lithium niobate-type ZnGeO$_{3}$
functional: r2SCAN
elastic modulus c$_{11}$: 426 GPa
elastic modulus c$_{12}$: 179 GPa
elastic modulus c$_{13}$: 127 GPa
elastic modulus c$_{33}$: 341 GPa
elastic modulus c$_{44}$: 103 GPa
elastic modulus c$_{14}$: 7.0 GPa

ZnRb$_{2}$GeSe$_{4}$ [I$\bar{4}$2m, #121], -1% biaxial strain in the (100) plane
functional: r2SCAN
calculated electronic band gap: 2.1 eV